First-principles data

| Compound | Space group | Functional | Result |
|---|---|---|---|
| Y2Se2S | Cmcm, no. 63 | r²SCAN | energy above the convex hull 13 meV atom⁻¹; energy of cohesion 5.51 eV/atom; density 4.94 g/cc |
| TlScP2S6 | Fdd2 | r²SCAN+rVV10 | energy above the convex hull 2 meV atom⁻¹; energy of cohesion 4.05 eV/atom; density 3.05 g/cc; formation enthalpy with spin-orbit coupling -0.817 eV/atom |
| Rb2BiNpS4 | P2/m | r²SCAN+rVV10 | energy above the convex hull 0.0 meV atom⁻¹; energy of cohesion 4.11 eV/atom; density 5.42 g/cc; formation enthalpy with spin-orbit coupling -1.363 eV/atom |
| C13H13NO5 | Pc, no. 7 | r²SCAN+rVV10 | energy above the convex hull 173 meV atom⁻¹; energy of cohesion 5.05 eV/atom; density 1.49 g/cc |